Calculated properties

With r2SCAN, we obtain for Ga9PdSc2 (space group P4/mmm) a palladium electric field gradient (Vzz) of 0.89 ×10²¹ V/m², an asymmetry parameter η of the Pd EFG tensor of 0.00, an unsigned quadrupole coupling constant (QCC) of Pd of 14.2 MHz and a highest NQR transition frequency for Pd of 4.25 MHz.
With r2SCAN, we obtain for Ca4GeSi (space group R-3m) a germanium electric field gradient (Vzz) of 0.033 ×10²¹ V/m², an asymmetry parameter η of the Ge EFG tensor of 0.00, an unsigned quadrupole coupling constant (QCC) of Ge of 0.156 MHz, a highest NQR transition frequency for Ge of 0.026 MHz and a silicon electric field gradient (Vzz) of 0.00 ×10²¹ V/m².
With r2SCAN, we obtain for ordered Cr2In0.5Ga0.5N (space group P-6m2) an indium electric field gradient (Vzz) of -16.2 ×10²¹ V/m², an asymmetry parameter η of the In EFG tensor of 0.11, an unsigned quadrupole coupling constant (QCC) of In of 302 MHz, a highest NQR transition frequency for In of 50.2 MHz, a gallium electric field gradient (Vzz) of -12.9 ×10²¹ V/m² and an asymmetry parameter η of the Ga EFG tensor of 0.18.
With r2SCAN+rVV10, we obtain for C8H16N2S4 (space group P21/c) a nitrogen electric field gradient (Vzz) of -7.92 ×10²¹ V/m², an asymmetry parameter η of the N EFG tensor of 0.02, an unsigned quadrupole coupling constant (QCC) of N of 3.92 MHz and a highest NQR transition frequency for N of 2.96 MHz.
With r2SCAN, we obtain for S8Ta4Zn (space group F-43m) a zinc electric field gradient (Vzz) of 0.00 ×10²¹ V/m², a tantalum electric field gradient (Vzz) of 4.44 ×10²¹ V/m², an asymmetry parameter η of the Ta EFG tensor of 0.00, an unsigned quadrupole coupling constant (QCC) of Ta of 340 MHz and a highest NQR transition frequency for Ta of 72.9 MHz.
With r2SCAN, we obtain for Ca12PtZn6 (space group Im-3) a calcium electric field gradient (Vzz) of 1.41 ×10²¹ V/m², an asymmetry parameter η of the Ca EFG tensor of 0.40, an unsigned quadrupole coupling constant (QCC) of Ca of 1.39 MHz, a highest NQR transition frequency for Ca of 0.293 MHz, a platinum electric field gradient (Vzz) of 0.00 ×10²¹ V/m² and a zinc electric field gradient (Vzz) of 3.40 ×10²¹ V/m².
Calculations on Hf5N6Sc (space group C2/m) with r2SCAN yield a scandium electric field gradient (Vzz) of -0.28 ×10²¹ V/m², an asymmetry parameter η of the Sc EFG tensor of 0.26, an unsigned quadrupole coupling constant (QCC) of Sc of 1.51 MHz and a highest NQR transition frequency for Sc of 0.321 MHz.
With r2SCAN, we obtain for Al4CoY (space group Pmma) an yttrium electric field gradient (Vzz) of 5.22 ×10²¹ V/m², an asymmetry parameter η of the Y EFG tensor of 0.53, a cobalt electric field gradient (Vzz) of -2.14 ×10²¹ V/m², an asymmetry parameter η of the Co EFG tensor of 0.29, an unsigned quadrupole coupling constant (QCC) of Co of 21.7 MHz and a highest NQR transition frequency for Co of 4.61 MHz.